Formula & Space group & System & Method & AMSET-calculated electron mobility μe at 300 K [cm²/Vs] & μe (AMSET, 300 K, second-best axis) [cm²/Vs] & Relative contribution of polar optical phonons to electron scattering in the pure crystal at 300 K [%] & Fröhlich scattering rate for electrons in the pristine material at 300 K [per ps] & AMSET-calculated mobility at 300 K for an electron concentration of 10¹⁹ cm⁻³ [cm²/Vs] & Electrical conductivity σ calculated with AMSET for 10¹⁹ cm⁻³ electron doping at 300 K [S/cm] \\
\hline
trigonal BaMg2Bi2 & P-3m1, trigonal & temperature: 300, bands: hse06, carriers: electrons, doping: 19 & AMSET (r2SCAN's bands fitted to HSE06's, with spin-orbit coupling) & 1123 & 1138 & 99 & 18.3 & 873 & 1399 \\